Computed values

* Al₃CuCoIr (No. 99): SevenNet-l3i5 (machine-learned potential) unit-cell volume (6 atoms) 77.89 Å³
* BiP₆ (No. 2): rev-vdW-DF2 unit-cell volume (7 atoms) 142.4 Å³
* tellurium dioxide (TeO₂) (No. 41): rev-vdW-DF2 unit-cell volume (Z = 4) 167.5 Å³
* boron nitride (BN) (No. 216): CHGNet 0.3.0+D3(BJ) (machine-learned potential) unit-cell volume (Z = 4) 46.76 Å³
* RuTa₂N (No. 187): MS-PBEl unit-cell volume (4 atoms) 53.72 Å³
* Pb2GeTe3 (C2/m): PET-OMAD-S (machine-learned potential) unit-cell volume 370.2 Å³, number of formula units Z 2
* BaAgCdGe2 (F222): r2SCAN unit-cell volume 479.1 Å³, number of atoms in the cell 20
* AlGaTe₃ (No. 9): HSE06 unit-cell volume (Z = 4) 645.2 Å³
* Ni₂RuW₂Si₄ (No. 156): HSE06 unit-cell volume (9 atoms) 131.3 Å³
* ZrSiC₂ (No. 156): PBEsol unit-cell volume (Z = 3) 157.9 Å³, volume per atom 13.16 Å³
* BaHOAt (No. 12): AM05 unit-cell volume 460.8 Å³, number of atoms in the cell 16
* Al₄AgBaSi₂ (No. 166): r2SCAN unit-cell volume (hexagonal axes) 528.2 Å³, number of atoms in the cell 24, volume per atom 22.01 Å³
* wurtz-stannite GaCd₂AgS₄: r2SCAN unit-cell volume (Z = 2) 375.7 Å³, volume per atom 23.48 Å³
* CoLi₅O₄ (No. 41): PBE+U unit-cell volume 388.8 Å³, number of atoms in the cell 40, volume per atom 9.720 Å³
* YScAlN3 (Imm2): PBEsol unit-cell volume (12 atoms) 137.2 Å³
* Pd₃Ni₈As₄ (No. 225): PBEsol unit-cell volume 1460 Å³, number of formula units Z 8
* Ba2ZnCd3Al2Si2 (C2): PBEsol unit-cell volume 458.5 Å³, number of formula units Z 2
* BiSn₆Ba₂ (No. 164): r2SCAN unit-cell volume 291.4 Å³, number of formula units Z 1
* ordered In₀.₂₅Ga₀.₂₅Al₀.₅P₀.₅Sb₀.₂₅As₀.₂₅ (No. 8): GFN1-xTB (tight binding) unit-cell volume 367.6 Å³, number of atoms in the cell 16
* Pd2Cl5F3 (Cm): MACE-MPA-0 (machine-learned potential) unit-cell volume (Z = 2) 402.1 Å³
* NiWO4 (P2/c): HSE06 unit-cell volume (Z = 2) 128.3 Å³, volume per atom 10.69 Å³
* Mg₂LaKO₄ (No. 123): PBEsol unit-cell volume (Z = 1) 116.0 Å³
* WTi₃C₂N₂ (No. 166): r2SCAN unit-cell volume (hexagonal axes) 237.5 Å³, number of atoms in the cell 24
* Cu₂Te₂S (No. 12): PBEsol unit-cell volume (Z = 4) 437.6 Å³, volume per atom 21.88 Å³